Simulation summary

According to r²SCAN+rVV10 with HSE06 band edges, the cubic AlAs(110)/tetragonal AlInAs₂(100) [zincblende (110)] interface, coincidence cell 3 (remark: this method missed its lab check) has a valence band offset of AlAs with respect to AlInAs₂ of -0.47 eV and a conduction band offset of AlAs with respect to AlInAs₂ of 0.11 eV.

At the r²SCAN+rVV10 with HSE06 band edges level, the SiO₂(101) [P4₁2₁2]/hexagonal perovskite Ba₅Ta₄O₁₅(0001) interface shows a valence band offset of SiO₂ with respect to Ba₅Ta₄O₁₅ of -3.75 eV and a conduction band offset of SiO₂ with respect to Ba₅Ta₄O₁₅ of -0.547 eV.

At the HSE06 level, the cubic CuI(100)/cubic CdSe(100) interface, coincidence cell 3 (remark: not checked against measurements) shows a valence band offset of CuI with respect to CdSe of 1.30 eV and a conduction band offset of CuI with respect to CdSe of 2.46 eV.

According to r²SCAN+rVV10 with HSE06 band edges, P3221 SiO2(01-11) on Fd-3m C(110) has a valence band offset of SiO₂ with respect to C of -2.70 eV.

According to r²SCAN+rVV10, the cubic AlSb(110)/tetragonal AgInSe₂(110) interface, coincidence cell 4 (remark: this method missed its lab check) has a valence band offset of AlSb with respect to AgInSe₂ of 0.72 eV and a conduction band offset of AlSb with respect to AgInSe₂ of 1.64 eV.

At the r²SCAN+rVV10 with HSE06 band edges level, the TiO₂(110) [P4₂/mnm]/half-Heusler NbFeSb(110) interface shows a valence band offset of TiO₂ with respect to NbFeSb of -2.55 eV and a conduction band offset of TiO₂ with respect to NbFeSb of -0.432 eV.

According to r²SCAN+rVV10 with HSE06 band edges, the tetragonal HgCdTe₂(001) [zincblende (100)]/tetragonal Ba₂SnO₄(001) interface has a valence band offset of HgCdTe₂ with respect to Ba₂SnO₄ of 1.02 eV and a conduction band offset of HgCdTe₂ with respect to Ba₂SnO₄ of -2.96 eV.

According to r²SCAN+rVV10 with HSE06 band edges, the zinc-blende AgI(110)/cubic Na₂Se(110) interface has a valence band offset of AgI with respect to Na₂Se of 0.387 eV and a conduction band offset of AgI with respect to Na₂Se of -0.285 eV.

According to r²SCAN+rVV10 with HSE06 band edges, the cubic Cs₂TeBr₆(100)/orthorhombic SrBi₂Ta₂O₉(100) interface has a valence band offset of Cs₂TeBr₆ with respect to SrBi₂Ta₂O₉ of 1.40 eV and a conduction band offset of Cs₂TeBr₆ with respect to SrBi₂Ta₂O₉ of 0.10 eV.

At the r²SCAN+rVV10 with HSE06 band edges level, Ia-3 Y2O3(110) on R3m GeTe(11-20) shows a valence band offset of Y₂O₃ with respect to GeTe of -3.34 eV and a conduction band offset of Y₂O₃ with respect to GeTe of 1.63 eV.

According to r²SCAN+rVV10 with dielectric-dependent hybrid r²SCAN band edges, P-4m2 InGaAs2(112) [zincblende (110)] on I-42d AgInS2(110), fit 2 (remark: not checked against measurements) has a valence band offset of InGaAs₂ with respect to AgInS₂ of 1.07 eV and a conduction band offset of InGaAs₂ with respect to AgInS₂ of -0.10 eV.

According to r²SCAN+rVV10 with HSE06 band edges, the cubic ZnGa₂O₄(100)/orthorhombic Pb₂OClF(010) interface has a valence band offset of ZnGa₂O₄ with respect to Pb₂OClF of -2.29 eV and a conduction band offset of ZnGa₂O₄ with respect to Pb₂OClF of -1.21 eV.

According to r²SCAN+rVV10, the B3 BeTe(100)/tetragonal ZnGeAs₂(100) interface, coincidence cell 2 (remark: not checked against measurements) has a valence band offset of BeTe with respect to ZnGeAs₂ of 0.01 eV and a conduction band offset of BeTe with respect to ZnGeAs₂ of 1.45 eV.

At the r²SCAN+rVV10 with HSE06 band edges level, Fd-3m Gd2Sn2O7(110) on F-43m ErNiSb(110) (remark: 4f levels left out) shows a valence band offset of Gd₂Sn₂O₇ with respect to ErNiSb of -3.54 eV and a conduction band offset of Gd₂Sn₂O₇ with respect to ErNiSb of 0.61 eV.

At the r²SCAN+rVV10 with HSE06 band edges level, Fm-3m SrS(100) on Ima2 Ba2In2O5(100) shows a valence band offset of SrS with respect to Ba₂In₂O₅ of -1.78 eV and a conduction band offset of SrS with respect to Ba₂In₂O₅ of -0.54 eV.

At the r²SCAN+rVV10 with HSE06 band edges level, the tetragonal InGaSb₂(001) [zincblende (100)]/cubic BaSnO₃(100) interface shows a valence band offset of InGaSb₂ with respect to BaSnO₃ of 3.13 eV and a conduction band offset of InGaSb₂ with respect to BaSnO₃ of 0.656 eV.

According to r²SCAN+rVV10 with HSE06 band edges, the cubic CaS(100)/tetragonal Cu₂CdGeSe₄(001) interface has a valence band offset of CaS with respect to Cu₂CdGeSe₄ of -1.04 eV and a conduction band offset of CaS with respect to Cu₂CdGeSe₄ of 1.52 eV.

At the r²SCAN+rVV10 with HSE06 band edges level, the cubic KCl(100)/cubic In₂O₃(100) interface shows a valence band offset of KCl with respect to In₂O₃ of -0.576 eV and a conduction band offset of KCl with respect to In₂O₃ of 3.41 eV.

According to r²SCAN+rVV10 with HSE06 band edges, the cubic SrO(100)/trigonal La₂O₃(011̄1) interface, coincidence cell 2 has a valence band offset of SrO with respect to La₂O₃ of 0.142 eV and a conduction band offset of SrO with respect to La₂O₃ of -0.357 eV.

At the r²SCAN+rVV10 with HSE06 band edges level, the trigonal CaMg₂N₂(0001)/rhombohedral InSe(0001) interface shows a valence band offset of CaMg₂N₂ with respect to InSe of 1.09 eV and a conduction band offset of CaMg₂N₂ with respect to InSe of 3.27 eV.

According to r²SCAN+rVV10 with HSE06 band edges, the cubic CsPbCl₃(110)/orthorhombic BaMgF₄(010) interface has a valence band offset of CsPbCl₃ with respect to BaMgF₄ of 5.24 eV and a conduction band offset of CsPbCl₃ with respect to BaMgF₄ of -2.68 eV.

At the HSE06 level, I-42d CuGaS2(101) on I-42d CuAlS2(101), fit 2 (remark: not checked against measurements) shows a valence band offset of CuGaS₂ with respect to CuAlS₂ of 0.24 eV and a conduction band offset of CuGaS₂ with respect to CuAlS₂ of -0.70 eV.

According to r²SCAN+rVV10 with HSE06 band edges, the orthorhombic La₃TaO₇(001)/orthorhombic CaSnO₃(001) interface has a valence band offset of La₃TaO₇ with respect to CaSnO₃ of 0.456 eV and a conduction band offset of La₃TaO₇ with respect to CaSnO₃ of 1.18 eV.

According to r²SCAN+rVV10 with HSE06 band edges, the orthorhombic YAlO₃(100)/M-LiTa₃O₈(110) interface has a valence band offset of YAlO₃ with respect to LiTa₃O₈ of 0.71 eV and a conduction band offset of YAlO₃ with respect to LiTa₃O₈ of 3.16 eV.

At the r²SCAN+rVV10 with HSE06 band edges level, the tetragonal CuInSe₂(101)/tetragonal CuAlSe₂(101) interface (remark: not checked against measurements) shows a valence band offset of CuInSe₂ with respect to CuAlSe₂ of 0.31 eV and a conduction band offset of CuInSe₂ with respect to CuAlSe₂ of -1.25 eV.

According to r²SCAN+rVV10 with HSE06 band edges, the cubic CdSe(110)/tetragonal CuGaTe₂(110) interface has a valence band offset of CdSe with respect to CuGaTe₂ of -1.06 eV.

According to r²SCAN+rVV10 with HSE06 band edges, P-3m1 Mg3Sb2(0001) on Pnma Sb2S3(100) has a valence band offset of Mg₃Sb₂ with respect to Sb₂S₃ of 1.41 eV and a conduction band offset of Mg₃Sb₂ with respect to Sb₂S₃ of 0.144 eV.

At the r²SCAN+rVV10 with HSE06 band edges level, the orthorhombic ScAlN₂(010) [wurtzite (10-10)]/cation-ordered rock-salt Li₃NbO₄(110) interface, coincidence cell 2 shows a valence band offset of ScAlN₂ with respect to Li₃NbO₄ of 2.26 eV and a conduction band offset of ScAlN₂ with respect to Li₃NbO₄ of 0.988 eV.

At the r²SCAN+rVV10 with HSE06 band edges level, the rhombohedral InSe(0001)/cubic BAs(111)B interface shows a valence band offset of InSe with respect to BAs of -0.31 eV and a conduction band offset of InSe with respect to BAs of -0.94 eV.

According to r²SCAN+rVV10 with HSE06 band edges, P63/mmc MoS2(0001) on Pca21 Bi2MoO6(100) has a valence band offset of MoS₂ with respect to Bi₂MoO₆ of 1.83 eV and a conduction band offset of MoS₂ with respect to Bi₂MoO₆ of 0.228 eV.

At the r²SCAN+rVV10 with HSE06 band edges level, the orthorhombic KAuO₂(011)/cubic AlSb(110) interface shows a valence band offset of KAuO₂ with respect to AlSb of -1.48 eV and a conduction band offset of KAuO₂ with respect to AlSb of -0.132 eV.

At the r²SCAN+rVV10 with HSE06 band edges level, the hexagonal Ba₄Ta₂O₉(0001)/tetragonal CuGaS₂(101) interface shows a valence band offset of Ba₄Ta₂O₉ with respect to CuGaS₂ of -0.689 eV and a conduction band offset of Ba₄Ta₂O₉ with respect to CuGaS₂ of 2.73 eV.